Computed values

BaCa5Te6 (C2/m), Ba vacancy, in the growth that favours it most / r2SCAN+rVV10 with HSE06 band edges / formation energy with Fermi level at valence band top (charge +2) 1.46 eV / formation energy with Fermi level at valence band top (charge -1) 2.37 eV / formation energy with Fermi level at valence band top (charge -2) 2.86 eV
Pt (111)/Hf (0001) / r2SCAN+rVV10 / work of separation 6.08 J/m² / shortest distance across 2.53 Å / contact potential 1.26 eV
GaCdAsS (R3m, #160) / r2SCAN / elastic constant (C11) 111 GPa / elastic constant (C12) 41.7 GPa / elastic constant (C13) 38.8 GPa / elastic constant (C33) 132 GPa / elastic constant (C44) 25.5 GPa / elastic constant (C14) -9.6 GPa
chkalovite (BeNa₂Si₂O₆) / r2SCAN shifted to the HSE06 gap / refractive index at 589 nm (along a) 1.55 / refractive index at 589 nm (along b) 1.55 / refractive index at 589 nm (along c) 1.54; vs experiment: refractive index = 1.549 (chkalovite, at 589 nm, single listed index)